| Formula | Space group | Theory | Result |
|---|---|---|---|
| B2 Co1 Fe1 | Pmn21 | r2SCAN | field gradient Vzz (Fe) -3.11 ×10²¹ V/m²; field gradient's asymmetry (Fe) 0.56; field gradient Vzz (Co) -2.29 ×10²¹ V/m²; field gradient's asymmetry (Co) 0.40; quadrupole coupling size (Co) 23.2 MHz; highest NQR line (Co) 4.90 MHz |
| Al1 Ba1 | R-3m | r2SCAN+rVV10 | field gradient Vzz (Ba) -4.09 ×10²¹ V/m²; field gradient's asymmetry (Ba) 0.00; quadrupole coupling size (Ba) 23.3 MHz; highest NQR line (Ba) 11.7 MHz; field gradient Vzz (Al) 0.96 ×10²¹ V/m²; field gradient's asymmetry (Al) 0.00 |
| Al1 Cd1 Cu1 S3 | Cm | r2SCAN | field gradient Vzz (Al) -1.75 ×10²¹ V/m²; field gradient's asymmetry (Al) 0.12; quadrupole coupling size (Al) 6.19 MHz; highest NQR line (Al) 1.85 MHz |
| Sc1 Se2 | C2/m | r2SCAN | field gradient Vzz (Sc) 1.45 ×10²¹ V/m²; field gradient's asymmetry (Sc) 0.18; quadrupole coupling size (Sc) 7.73 MHz; highest NQR line (Sc) 1.65 MHz |
| Al1 As2 Rb2 Tl1 | Ibam | r2SCAN+rVV10 | field gradient Vzz (Rb) -3.24 ×10²¹ V/m²; field gradient's asymmetry (Rb) 0.69; quadrupole coupling size (Rb) 10.5 MHz; highest NQR line (Rb) 5.63 MHz; field gradient Vzz (Tl) 11.6 ×10²¹ V/m²; field gradient's asymmetry (Tl) 0.03 |
| Ir1 La8 Rh2 Ru1 | P2/m | r2SCAN | field gradient Vzz (Ru) 3.10 ×10²¹ V/m²; field gradient's asymmetry (Ru) 0.25; quadrupole coupling size (Ru) 34.5 MHz; highest NQR line (Ru) 10.2 MHz; field gradient Vzz (Rh) 4.65 ×10²¹ V/m²; field gradient's asymmetry (Rh) 0.65 |
| Au1 Ba8 Ge2 | C2/m | r2SCAN | field gradient Vzz (Ge) 3.08 ×10²¹ V/m²; field gradient's asymmetry (Ge) 0.49; quadrupole coupling size (Ge) 14.6 MHz; highest NQR line (Ge) 2.39 MHz |
| Bi1 K3 O9 Ta2 | P-3m1 | r2SCAN | field gradient Vzz (Bi) -1.64 ×10²¹ V/m²; field gradient's asymmetry (Bi) 0.00; quadrupole coupling size (Bi) 16.7 MHz; highest NQR line (Bi) 2.79 MHz; field gradient Vzz (Ta) 1.03 ×10²¹ V/m²; field gradient's asymmetry (Ta) 0.00 |
| AgVO3 | P21/m | r2SCAN | field gradient Vzz (Ag) 5.58 ×10²¹ V/m²; field gradient's asymmetry (Ag) 0.52; field gradient Vzz (V) -1.52 ×10²¹ V/m²; field gradient's asymmetry (V) 0.40; quadrupole coupling size (V) 1.91 MHz; highest NQR line (V) 0.402 MHz |
| Ca3AgSi3 | C2/m | r2SCAN | field gradient Vzz (Ag) 8.61 ×10²¹ V/m²; field gradient's asymmetry (Ag) 0.25 |
| Au1 Ce1 Zn1 | Pnma | r2SCAN | field gradient Vzz (Zn) 6.84 ×10²¹ V/m²; field gradient's asymmetry (Zn) 0.02; quadrupole coupling size (Zn) 20.2 MHz; highest NQR line (Zn) 6.06 MHz |
| Cr1 Mn6 N2 Sn1 | P4/mmm | r2SCAN | field gradient Vzz (Cr) -5.49 ×10²¹ V/m²; field gradient's asymmetry (Cr) 0.76; quadrupole coupling size (Cr) 19.9 MHz; highest NQR line (Cr) 10.9 MHz; field gradient Vzz (Sn) -5.97 ×10²¹ V/m²; field gradient's asymmetry (Sn) 0.59 |
| Mg3Zr2In3 | Pmmm | r2SCAN | field gradient Vzz (Zr) -0.47 ×10²¹ V/m²; field gradient's asymmetry (Zr) 0.96; quadrupole coupling size (Zr) 2.01 MHz; highest NQR line (Zr) 0.534 MHz |
| Sr2Cu3AgSb4 | P-4m2 | r2SCAN | field gradient Vzz (Sr) 1.92 ×10²¹ V/m²; field gradient's asymmetry (Sr) 0.00; quadrupole coupling size (Sr) 14.2 MHz; highest NQR line (Sr) 2.37 MHz; field gradient Vzz (Ag) -1.25 ×10²¹ V/m²; field gradient's asymmetry (Ag) 0.00 |
| Mg5 P4 Rb2 | Cmcm | r2SCAN | field gradient Vzz (Rb) 3.27 ×10²¹ V/m²; field gradient's asymmetry (Rb) 0.34; quadrupole coupling size (Rb) 10.6 MHz; highest NQR line (Rb) 5.38 MHz |
| C13H9ClFNO | Cc | r2SCAN+rVV10 | field gradient Vzz (O) -14.5 ×10²¹ V/m²; field gradient's asymmetry (O) 0.37; quadrupole coupling size (O) 8.99 MHz; highest NQR line (O) 2.63 MHz; field gradient Vzz (N) -6.96 ×10²¹ V/m²; field gradient's asymmetry (N) 0.38 |